| Crystal | Space group | Case | Theory | Remark | Result |
|---|---|---|---|---|---|
| 4H-silicon carbide | - | $\mathrm{Cr_{i}}$ | DFT-HSE06 | - | transition level above valence band (+3/+2) 0.47 eV; transition level below conduction band (+3/+2) 2.67 eV; transition level above valence band (+2/+1) 1.15 eV; transition level below conduction band (+2/+1) 1.99 eV; transition level above valence band (+1/0) 2.44 eV; transition level below conduction band (+1/0) 0.70 eV |
| cubic ZrAuIn | F$\bar{4}$3m | - | DFT-r2SCAN | - | bulk modulus 119 GPa |
| Ba2NCl | R-3m | holes | r2SCAN + spin-orbit coupling | The undoped crystal's own electrons and holes change the coefficient by 10 μV/K or more up to 10¹⁸ per cm³ at 900 K, and the second set's often at heavier doping and lower temperature too. Those values hang on the gap, and on giving electrons and holes the same relaxation time. r2SCAN usually makes a gap too narrow. HSE06 gives these bands a gap of 1.88 eV | highest power factor over relaxation time (300 K) 19 ×10¹⁰ W/(m K² s); highest power factor over relaxation time (600 K) 30 ×10¹⁰ W/(m K² s); highest power factor over relaxation time (900 K) 35 ×10¹⁰ W/(m K² s) |
| orthorhombic aluminum molybdate | - | $\mathrm{C_{O}}$, on the 8d position, fractional coordinates 0.02, 0.18, 0.42 | r2SCAN with HSE06 band edges | further charges may be stable | transition level above valence band (+3/+2) 1.65 eV; transition level below conduction band (+3/+2) 3.64 eV; transition level above valence band (+2/+1) 1.97 eV; transition level below conduction band (+2/+1) 3.31 eV; transition level above valence band (+1/-1) 3.46 eV; transition level below conduction band (+1/-1) 1.83 eV |
| Cd5S2Se3 | Imm2 | (100) surface, 8.5 Å film | DFT-PBEsol | - | surface electron affinity 4.36 eV |
| KLa2TaO6 | R3 | Mo substituting for Ta, 1 in 4 | DFT-PBEsol | - | net spin moment of the cell 1 μB; largest spin moment on one atom 0.491 μB |
| orthorhombic Ag$_{2}$SbAsS$_{4}$ | Imma | - | DFT-HSE06 | - | calculated band gap 0.32 eV |
| tetragonal V$_{4}$MoRu | P4/mmm | - | DFT-r2SCAN | - | field gradient Vzz (Ru) -4.14 ×10²¹ V/m²; field gradient's asymmetry (Ru) 0.00; quadrupole coupling size (Ru) 46.0 MHz; highest NQR line (Ru) 13.8 MHz |